First-principles data

When Nb2RuRh4Pt (301) in I4/mmm is calculated with DFT-r2SCAN, the surface energy σ is 2.73 J/m2. We ran DFT-r2SCAN on the (010) surface of V6Si5 in Ibam and found that its surface energy σ is 2.12 J/m2. We ran PET-OMAD-S (machine-learned potential) on RbMgSb (100) in P4/nmm (17.0 Å thick layer) and found that its surface energy σ is 0.43 J/m2. When CaMgGa3 (112) in I-4m2 is calculated with r2SCAN+rVV10, the surface energy σ is 0.97 J/m2.